DFT results

Q: What does r2SCAN meta-GGA give for Fe8Co7Pd [Pm-3m]?
A: The cell volume is 188.2 Å³ and the number of atoms in the cell is 16.

Task: estimate the DFT (PBEsol) result for Hg4PTe2Br [Pmm2].
Answer: unit-cell volume (8 atoms) 256.9 Å³

Q: What does DFT (PBE) give for wurtzite InSb [P63mc]?
A: The volume of the unit cell (4 atoms) is 146.1 Å³ and the volume per atom is 36.53 Å³.

Q: What does r2SCAN meta-GGA give for BaYSb [I4/mmm]?
A: The cell volume V (12 atoms) is 436.7 Å³.

Task: estimate the r2SCAN meta-GGA result for Li$_{2}$Sc$_{3}$Ti$_{2}$Ga$_{3}$H$_{8}$ [P4/mmm].
Answer: conventional cell volume 192.1 Å³, number of atoms in the cell 18 and volume per atom 10.67 Å³

Task: estimate the DFT (PBE) result for Cd$_{2}$STe [P4/mmm].
Answer: volume of the conventional unit cell 99.78 Å³ and number of formula units Z 1

Q: What does DFT (PBE) give for LuGaO$_{3}$ [R32]?
A: The unit cell volume (hexagonal axes) is 356.5 Å³ and the number of atoms in the cell is 30.

Q: What does r2SCAN meta-GGA give for In$_{2}$SbTe [P4/mmm]?
A: The volume of the conventional unit cell (4 atoms) is 116.1 Å³.

Task: estimate the HSE06 hybrid DFT result for Cu2Ga2Se3S [C2].
Answer: cell volume 341.0 Å³ and number of formula units Z 2

Task: estimate the PET-OMat-S (machine-learned potential) result for ZnAl$_{4}$ [R$\bar{3}$m].
Answer: volume of the unit cell (hexagonal axes, Z = 3) 243.3 Å³

Task: estimate the DFT (PBEsol) result for Sc$_{3}$InS$_{6}$ [R3].
Answer: conventional cell volume (hexagonal axes, Z = 3) 627.4 Å³

Task: estimate the r2SCAN meta-GGA result for Hg$_{2}$SbAs$_{2}$P [P2$_{1}$].
Answer: unit cell volume 340.0 Å³ and number of atoms in the cell 12

Q: What does r2SCAN meta-GGA give for ThAl$_{4}$C$_{4}$ [I4/m]?
A: The volume of the conventional unit cell (Z = 2) is 225.3 Å³ and the volume per atom is 12.52 Å³.

Q: What does LAK give for PbSrTi$_{2}$O$_{6}$ [P$\bar{6}$m2]?
A: The unit cell volume (10 atoms) is 138.7 Å³.

Task: estimate the rev-vdW-DF2 result for YCuP$_{2}$Se$_{6}$ [P$\bar{3}$1c].
Answer: volume of the unit cell (20 atoms) 488.6 Å³ and volume per atom 24.43 Å³

Q: What does r2SCAN meta-GGA give for wurtzite CdS [P63mc]?
A: The unit cell volume (4 atoms) is 101.6 Å³.

Q: What does r2SCAN meta-GGA give for CsAsI$_{4}$ [Cmmm]?
A: The unit-cell volume (Z = 2) is 604.3 Å³.

Q: What does r2SCAN meta-GGA give for orthorhombic perovskite RbNbO$_{3}$?
A: The conventional cell volume is 137.9 Å³, the number of atoms in the cell is 10 and the volume per atom is 13.79 Å³.

Q: What does DFT (PBEsol) give for LuB$_{2}$C$_{2}$ [P4/mbm]?
A: The volume of the unit cell is 94.77 Å³, the number of atoms in the cell is 10 and the volume per atom is 9.477 Å³.

Task: estimate the r2SCAN meta-GGA result for Lu$_{2}$Ru$_{5}$B$_{4}$ [Fmmm].
Answer: unit cell volume (44 atoms) 587.4 Å³ and volume per atom 13.35 Å³

Task: estimate the HSE06 hybrid DFT result for Ag2CdGeSSe3 [Cm].
Answer: volume of the conventional unit cell 411.9 Å³ and number of formula units Z 2

Task: estimate the r2SCAN meta-GGA result for Hf$_{5}$BN$_{4}$ [I4/m].
Answer: unit cell volume (20 atoms) 240.4 Å³

Q: What does r2SCAN meta-GGA give for LaRhCo$_{2}$ [R$\bar{3}$m]?
A: The unit cell volume (hexagonal axes, Z = 3) is 230.2 Å³.

Task: estimate the r2SCAN meta-GGA result for FeOsO4 [Cmmm].
Answer: unit cell volume 126.6 Å³ and number of atoms in the cell 12